Simulation summary

Formula; Space group; Method; Intraband plasma frequency [eV]; Square root of the mean-square Fermi velocity [×10⁵ m/s]; λ × ρ0 [×10⁻¹⁶ Ω m²]; Smallest principal plasma frequency [eV]; Drude plasma energy (maximum over directions) [eV]; Resistivity scaling figure of merit ρλ for the best axis [×10⁻¹⁶ Ω m²]
Zr5H8; I4/m; DFT-r2SCAN; 3.31; 4.22; 19.8; 3.17; 3.56; 18.3
Bi2AgPtBa; P4/nmm; r2SCAN+rVV10; 3.51; 6.91; 28.5; 2.49; 3.93; 23.2